Q: What does r²SCAN+rVV10 give for zinc-blende BeSe [F-43m]?
A: The conventional cell volume is 136.4 Å³ and the number of formula units Z is 4.

Q: What does r²SCAN+rVV10 give for Rh₃SbTe [Pmc2₁]?
A: The conventional cell volume is 191.7 Å³ and the number of formula units Z is 2.

Task: estimate the PBE result for barium lead tin oxide (BaPbSn₂O₆) [I4̄2m].
Answer: conventional cell volume 284.9 Å³ and number of formula units Z 2

Q: What does MACE-MPA-0 (machine-learned potential) give for iridium silicide (Ir₃Si₂) [P3̄m1]?
A: The conventional cell volume (5 atoms) is 72.13 Å³.

Task: estimate the r²SCAN result for sodium lanthanum magnesium hydride (NaLaMgH₆) [P3].
Answer: conventional cell volume 99.72 Å³, number of formula units Z 1 and volume per atom 11.08 Å³

Q: What does PBE+D3(BJ) give for Bi2Te3-type In₂Te₃?
A: The conventional cell volume (hexagonal axes, 15 atoms) is 449.4 Å³ and the volume per atom is 29.96 Å³.

Task: estimate the r²SCAN+D4 result for CoCO3 [R-3c].
Answer: conventional cell volume (hexagonal axes) 275.4 Å³ and number of atoms in the cell 30

Q: What does vdW-DF2 give for KLi₂SeCl [I4mm]?
A: The conventional cell volume (Z = 2) is 242.4 Å³.

Q: What does r²SCAN+rVV10 give for cubic perovskite CsCaCl₃ [Pm3̄m]?
A: The conventional cell volume (Z = 1) is 154.8 Å³.

Q: What does PBEsol give for lead copper telluride (PbCuTe₂) [P4/mmm]?
A: The conventional cell volume (Z = 1) is 107.1 Å³.

Q: What does r²SCAN+SOC give for PbSi₈C [R3m]?
A: The conventional cell volume (hexagonal axes) is 590.7 Å³, the number of atoms in the cell is 30 and the volume per atom is 19.69 Å³.

Q: What does PBEsol give for MoW2Ni3P3 [Amm2]?
A: The conventional cell volume (Z = 2) is 216.5 Å³.

Q: What does N12 give for rubidium sodium tantalum selenide (RbNa₂TaSe₄) [I4̄2m]?
A: The conventional cell volume (16 atoms) is 507.5 Å³.

Task: estimate the PBE result for cesium molybdenum fluoride (CsMoF₃) [Pm3̄m].
Answer: conventional cell volume (5 atoms) 84.08 Å³ and volume per atom 16.82 Å³

Task: estimate the r²SCAN result for lead cadmium sulfide (PbCd₅S₆) [R3].
Answer: conventional cell volume (hexagonal axes, 36 atoms) 962.6 Å³

Q: What does PBE give for antiperovskite Co₃SnC [Pm3̄m]?
A: The conventional cell volume (Z = 1) is 56.66 Å³.

Task: estimate the PET-OMAD-S (machine-learned potential) result for zirconium tin nitride (ZrSn₅N₈) [F4̄3m].
Answer: conventional cell volume (Z = 4) 742.7 Å³ and volume per atom 13.26 Å³

Task: estimate the PBEsol result for SrAuZn₂Ga intermetallic [Fmm2].
Answer: conventional cell volume (Z = 4) 404.9 Å³

Task: estimate the r²SCAN result for Cs2Cd2O3 [P21/c].
Answer: conventional cell volume (Z = 2) 289.8 Å³

Q: What does r²SCAN give for strontium aluminum oxide (Sr₃Al₂O₆) [C2/c]?
A: The conventional cell volume (Z = 4) is 631.8 Å³.

Q: What does GFN1-xTB (tight binding) give for Nb₁₁Ta intermetallic [Cmmm]?
A: The conventional cell volume (Z = 2) is 451.5 Å³.

Task: estimate the PBEsol result for LiMgLaPd2 [I-4m2].
Answer: conventional cell volume 198.5 Å³ and number of formula units Z 2

Task: estimate the r²SCAN result for zirconium silicide (Zr₂Si) [P4/nmm].
Answer: conventional cell volume (Z = 2) 117.8 Å³

Task: estimate the r²SCAN+rVV10 result for Po2Te3 [P3121].
Answer: conventional cell volume (Z = 3) 531.3 Å³

Q: What does r²SCAN give for mawsonite Cu₆Fe₂SnS₈ (remark: not the ground state)?
A: The conventional cell volume (Z = 1) is 305.2 Å³ and the volume per atom is 17.95 Å³.

Task: estimate the r²SCAN result for strontium lead oxide (Sr₃PbO₄) [Pm3̄m].
Answer: conventional cell volume (8 atoms) 138.2 Å³ and volume per atom 17.27 Å³

Q: What does r²SCAN give for ReZrSe4 [Cmmm]?
A: The conventional cell volume (Z = 2) is 288.3 Å³.

Task: estimate the r²SCAN result for zinc titanium nitride (ZnTiN₂) [Pmc2₁].
Answer: conventional cell volume 95.44 Å³ and number of atoms in the cell 8

Task: estimate the PBE result for inverse Heusler Mn₂CoGe (remark: doubtful).
Answer: conventional cell volume 188.5 Å³, number of formula units Z 4 and volume per atom 11.78 Å³

Q: What does PBEsol give for lithium silver titanium selenide (Li₂Ag₂TiSe₄) [C222]?
A: The conventional cell volume (Z = 2) is 449.3 Å³.

Q: What does r²SCAN give for MnNi₄Zn₃ intermetallic [P4/mmm]?
A: The conventional cell volume is 93.76 Å³, the number of atoms in the cell is 8 and the volume per atom is 11.72 Å³.

Task: estimate the r²SCAN+rVV10 result for cesium bismuth chloride (CsBiCl₄) [C2/c].
Answer: conventional cell volume (Z = 4) 839.8 Å³